Calculated properties

Compound, Symmetry, Case, Method, Remark, Result
SnTa2O6, C2/c, "O vacancy, site 8f at 0.07 0.08 0.59, in the growth that favours it most", r2SCAN with HSE06 band edges, further charges may be stable, formation energy E_f of the defect with charge +2 for a Fermi level at the top of the valence band -1.07 eV; formation energy E_f of the defect with charge +1 for a Fermi level at the top of the valence band 0.69 eV; formation energy E_f of the defect with charge 0 for a Fermi level at the top of the valence band 2.54 eV
AuAsSe, "Pca21, orthorhombic", temp. 300 K, r2SCAN+rVV10, -, wavenumber below which modes carry 50% of the heat in a polycrystal with 100 nm grains 47 cm⁻¹; wavenumber below which modes carry 90% of the heat in a polycrystal with 100 nm grains 90 cm⁻¹
Ca2YOsO6, "P21/c, monoclinic", -, r²SCAN, -, Vzz at the Ca nucleus -2.65 ×10²¹ V/m²; calcium electric field gradient (EFG) asymmetry parameter 0.51; abs(CQ) for Ca 2.61 MHz; highest ν_NQR(Ca) 0.545 MHz; Vzz at the Y nucleus 2.58 ×10²¹ V/m²; yttrium electric field gradient (EFG) asymmetry parameter 0.88
KBa7Sb3Te3, "R3, rhombohedral", point defect V_Te⁰, r2SCAN+rVV10, -, total magnetic moment change ΔM upon vacancy formation 0.00 μB
C15H14FNO2, "C2, monoclinic", -, r2SCAN+rVV10, -, number of 2p electrons per nitrogen atom in filled states 3.4; barycentre of the filled part of the N 2p band referenced to the valence band edge Ev -4.06 eV; number of 2p electrons per fluorine atom in filled states 5.2; barycentre of the filled part of the F 2p band referenced to the valence band edge Ev -6.57 eV
WZ gallium(III) arsenide, -, point defect H_i, the study of a defect in HSE06 (with r2SCAN's lattice and size correction), -, "donor level below the CBM (HSE06) 0.57 eV; EA − E_VBM of the defect (HSE06) 0.79 eV; deepest defect level from the nearest band edge (HSE06) 0.57 eV; formation energy of interstitial H⁺ at the valence band maximum (HSE06, relative to H2 gas) 1.52 eV"
YMn2Si3, Cmcm, -, r²SCAN, -, E_form -0.5 eV atom⁻¹
orthorhombic LiC(011)/cubic indium arsenide (110) junction, -, -, r2SCAN+rVV10 with HSE06 band edges, -, VBM of LiC relative to InAs -2.50 eV; CBM of LiC relative to InAs 1.85 eV
C16H17N3O4, "P-1, triclinic", "point defect V_O, 2i site, fractional coordinates 0.39, 0.95, 0.74, in equilibrium with the competing phases the host would decompose into", r2SCAN+rVV10 with HSE06 band edges, "Its formation energy is below zero at every Fermi level, so either the crystal takes up this defect in bulk, or a competing phase that would limit it isn't listed", ΔHf (EF = E_VBM + Eg/2) -0.81 eV
Nb4ZnC3, "P63/mmc, hexagonal", -, r²SCAN, -, 400–700 nm absorption cross section per volume of a sphere in water in the small-particle limit 11 μm²/μm³; 700–1350 nm absorption cross section per volume of a sphere in water in the small-particle limit 3.1 μm²/μm³
PdSnS3, "C2/m, monoclinic", -, r2SCAN+rVV10, -, average volume per atom 23 Å3/atom
Cs3NaMn2I9, "P-3m1, trigonal", -, r2SCAN+U+rVV10, -, minimum Mn–I interatomic distance 2.79 Å; minimum Na–I interatomic distance 3.05 Å; minimum Cs–I interatomic distance 4.08 Å
Si3As4, "P-43m, cubic", -, r²SCAN, signs depend on the cell's orientation, r41^el -4.07 pm/V
LiPo4Te3, Pbam, "wavelength: 633, thickness: 10", "r2SCAN, from the optical spectrum", -, free-carrier plasma energy 6.42 eV
ZrCuAl2, "P4/mmm, tetragonal", -, GGA-PBEsol, -, θD from elastic constants 494.1 K
AgGa(SeO4)2, C2/m, (11-2) surface, r2SCAN+rVV10, -, surface energy 0.7 J/m2